Calculated properties

crystal; space group; theory; remark; result
Zn4TeS3; P-43m; WC; -; "cell volume V 174.1 Å³; number of formula units Z 1"
BaCo4O5; I-4; DFT (r2SCAN); -; "volume of the conventional unit cell 262.4 Å³; number of formula units Z 2"
ZnHg3Se2Te2; Cmm2; DFT (r2SCAN); -; "unit cell volume 489.7 Å³; number of atoms in the cell 16"
WMoIrPt; Pmm2; DFT (r2SCAN); -; volume of the conventional unit cell (4 atoms) 60.11 Å³
YNiGe; P63/mmc; hybrid DFT (HSE06); -; "conventional cell volume 108.3 Å³; number of atoms in the cell 6; volume per atom 18.06 Å³"
NbMo2Se6; Cm; GFN1-xTB (tight binding); -; "volume of the unit cell 337.5 Å³; number of formula units Z 2"
eta2-AlCu; C2/m; MACE-MPA-0 (machine-learned potential); -; unit cell volume (20 atoms) 280.7 Å³
NaCaBeF5; C2/c; DFT (r2SCAN); -; conventional cell volume (32 atoms) 432.6 Å³
IrW23N48; C222; DFT (r2SCAN); -; "unit cell volume 2982 Å³; number of atoms in the cell 144"
NiPdSi; P-62m; DFT (r2SCAN); -; "volume of the unit cell 111.9 Å³; number of atoms in the cell 9; volume per atom 12.43 Å³"
Mg5SSe3Te; Imm2; PET-OMat-S (machine-learned potential); -; unit cell volume (20 atoms) 550.2 Å³
Mn6Au8Zn15; Fm-3m; DFT (PBE); -; unit cell volume (Z = 4) 1895 Å³
ScGaO3; R32; DFT (PBE); -; "unit cell volume (hexagonal axes, Z = 6) 331.8 Å³; volume per atom 11.06 Å³"
In5AlP4As2; Cm; DFT (LDA); -; "conventional cell volume (24 atoms) 598.7 Å³; volume per atom 24.94 Å³"
Ag2Mg4ScAlS8; Cmmm; DFT (r2SCAN); -; conventional cell volume (Z = 2) 577.3 Å³
Rb2InBiBr6; R3; DFT (r2SCAN); -; "cell volume V (hexagonal axes, 30 atoms) 1207 Å³; volume per atom 40.24 Å³"
Cd8Te3SSe4; R3m; PET-OMat-S (machine-learned potential); -; cell volume V (hexagonal axes, 48 atoms) 1524 Å³
RbLiZnTe2; I-4m2; DFT (PBEsol); -; volume of the unit cell (10 atoms) 287.4 Å³
WTiN; Pmn21; DFT (PBEsol); -; "conventional cell volume (Z = 2) 70.91 Å³; volume per atom 11.82 Å³"
CoSn4; P4/nbm; DFT (r2SCAN); -; "unit cell volume 222.7 Å³; number of formula units Z 2"
zinc-blende cobalt monoxide; -; r2SCAN+U; -; volume of the conventional unit cell (8 atoms) 94.88 Å³
Ge2SeTe; Pmn21; rev-vdW-DF2; -; "unit cell volume (8 atoms) 209.3 Å³; volume per atom 26.16 Å³"
Ba5S4Te; Immm; DFT (r2SCAN); -; volume of the unit cell (20 atoms) 705.3 Å³
MgCdHg2S4; P4mm; DFT (PBEsol); -; "volume of the unit cell 157.5 Å³; number of atoms in the cell 8"
Hf6Al3CN2; C2/m; DFT (PBEsol); -; unit cell volume (24 atoms) 376.6 Å³
Ca2CoPt3; R-3m; hybrid DFT (HSE06); not the ground state; cell volume V (hexagonal axes, 18 atoms) 329.7 Å³
CdSnBiAs; R3m; r2SCAN+rVV10; -; "unit-cell volume (hexagonal axes) 396.1 Å³; number of formula units Z 3; volume per atom 33.01 Å³"
GdAl2Si2; P-3m1; DFT (r2SCAN); -; "unit-cell volume (5 atoms) 101.3 Å³; volume per atom 20.26 Å³"
LiCu7O4; C2/m; DFT (r2SCAN); -; "volume of the conventional unit cell 303.1 Å³; number of atoms in the cell 24"
La3Cr2N6; I4/mmm; DFT (r2SCAN); -; "unit cell volume 296.6 Å³; number of formula units Z 2"
indium tantalate (InTaO4); Cmc21; DFT (PBEsol); -; "cell volume V (24 atoms) 310.6 Å³; volume per atom 12.94 Å³"
SbB2As3; P-6m2; optB88-vdW; -; unit cell volume (Z = 2) 270.8 Å³